4H-germanium by GFN1-xTB (tight binding) → cell volume (8 atoms) 195.0 Å³
PdNiGeSi [P21/m] by DFT (PBE) → unit cell volume (Z = 2) 115.7 Å³
Al2Ga2Mg7 [P-1] by DFT (r2SCAN) → conventional cell volume (11 atoms) 228.1 Å³, volume per atom 20.74 Å³
strontium acetylide-II by DFT (r2SCAN) → volume of the unit cell (Z = 4) 231.7 Å³
Cl4LiMn [P2_12_12] by r2SCAN+U → volume of the unit cell 260.3 Å³, number of atoms in the cell 12
Pb8Te [I4/mmm] by DFT (r2SCAN) → volume of the conventional unit cell (18 atoms) 561.8 Å³, volume per atom 31.21 Å³
BiBr5IInK2 [P1] by PET-OMat-S (machine-learned potential) → cell volume V (10 atoms) 419.0 Å³
KRbAl2S4 [Pm] by WC → conventional cell volume 242.6 Å³, number of formula units Z 1